When Pb5STe4 in C2/m is calculated with PBEsol, the unit cell volume is 634.1 Å³ and the number of formula units Z is 2.

When Cd(OH)2 in P-3m1 is calculated with r²SCAN+rVV10, the unit cell volume (5 atoms) is 48.50 Å³.

When SrCo3O4 in Pm-3m is calculated with PBE, the unit-cell volume is 94.15 Å³, the number of atoms in the cell is 8 and the volume per atom is 11.77 Å³.

When PtSnSe in Pca21 is calculated with r²SCAN, the cell volume V is 252.1 Å³, the number of atoms in the cell is 12 and the volume per atom is 21.01 Å³.

When HoRe2 in P63/mmc is calculated with r²SCAN, the unit cell volume is 220.1 Å³ and the number of atoms in the cell is 12.

When La3AlO in Pm-3m is calculated with mBEEF, the conventional cell volume is 125.8 Å³ and the number of formula units Z is 1.

We ran PBEsol on ordered AlP0.75As0.25 in R3m and found that its cell volume V (hexagonal axes) is 505.4 Å³ and its number of atoms in the cell is 24.

We ran rev-vdW-DF2 on Sr2Li2STeF2 in P4mm and found that its unit-cell volume is 157.2 Å³ and its number of atoms in the cell is 8.

We ran SevenNet-0 (machine-learned potential) on TiFe3O6 in R3 and found that its volume of the conventional unit cell (hexagonal axes, Z = 3) is 321.9 Å³.

When wurtzite-stannite Cu2ZnGeSe4 is calculated with PBEsol, the cell volume (16 atoms) is 343.8 Å³.

When RbPdF6 in R-3m is calculated with optPBE-vdW, the volume of the unit cell (hexagonal axes, Z = 3) is 389.1 Å³ and the volume per atom is 16.21 Å³.

We ran r²SCAN on Sr2TaMoO6 in Fm-3m and found that its unit cell volume is 525.2 Å³, its number of atoms in the cell is 40 and its volume per atom is 13.13 Å³.

When Rb3AlF6 in I4/m is calculated with HSE06, the conventional cell volume (Z = 2) is 354.6 Å³.

When beta-GeTe is calculated with r²SCAN, the volume of the conventional unit cell is 214.9 Å³ and the number of atoms in the cell is 8.

When Co4Al3Si in P4/mmm is calculated with r²SCAN, the unit-cell volume is 88.72 Å³ and the number of atoms in the cell is 8.

We ran SevenNet-l3i5 (machine-learned potential) on NaNO2 in Imm2 and found that its volume of the conventional unit cell (Z = 2) is 112.0 Å³.